DFT results

Ba2LaS3 (space group P-3m1) by HSE06 => formation energy -2.30 eV/atom
Sc₂ZrNiCu₂AlGa₂ (space group Amm2) by PET-OMat-S (machine-learned potential) => formation energy -0.53 eV/atom
Y₂Mg₂RhIr₄Zn₃ (space group Pm) by r²SCAN => formation energy -0.60 eV/atom
LaFBrI (space group R3m) by LAK (remark: doubtful: it includes the strain energy of another functional's geometry) => formation energy -3.06 eV/atom
C₁₀H₉CuN₃O₆PV (space group P1̄) by r2SCAN+rVV10 => formation energy -0.63 eV/atom
lanthanum silver oxide (La₃AgO₆) (space group P2/m) by r²SCAN => formation energy -2.86 eV/atom
bismuth manganese tin selenide (BiMnSn₂Se₅) (space group Cmc2₁) by r2SCAN+rVV10 => formation energy -0.46 eV/atom
MnRuRhZn intermetallic (space group F4̄3m) by r²SCAN => formation energy -0.24 eV/atom
BaMg₃Pd intermetallic (space group Pm3̄m) by r²SCAN => formation energy -0.33 eV/atom
La₃Y₂LuSb₃Bi₃ (space group Cm) by vdW-DF-cx (remark: doubtful: it includes the strain energy of another functional's geometry) => formation energy -1.10 eV/atom
Li3Ni(AsO4)(CO3) (space group P21/m) by r2SCAN+U => formation energy -1.85 eV/atom
CsLiSi₂Te₃ (space group R3c) by r²SCAN => formation energy -0.38 eV/atom
CoAgPtNiAl₄ (space group Pmmm) by PET-OMat-S (machine-learned potential) => formation energy -0.55 eV/atom
hafnium molybdenum oxide (HfMoO₄) (space group I4₁/a) by r2SCAN+U => formation energy -2.93 eV/atom
CuAuMg₆Zn₄ intermetallic (space group Imm2) by SOGGA => formation energy -0.12 eV/atom
Cu₃Au₂ intermetallic (space group C2/m) by r²SCAN => formation energy -0.03 eV/atom